First-principles data

According to rMS-RPBEl, SnGeO2 in No. 4 has a unit cell volume of 136.0 Å³ and a number of formula units Z of 2.
According to optB86b-vdW, AuSb16F47 in No. 8 has a unit cell volume (128 atoms) of 2099 Å³.
According to r2SCAN, C11b niobium disilicide in No. 139 has a unit cell volume (Z = 2) of 87.78 Å³.
According to PBEsol, AlCo in No. 12 has a unit cell volume (20 atoms) of 248.9 Å³.